Computed values

Formula & Space group & System & Method & First-shell As bond distance (max.) [Å] & ⟨ε⊥⟩ [%] \\
\hline
Pb2AsTaO6 & Amm2 & +1% uniaxial strain along [001] & PBEsol & 1.794 & -0.121 \\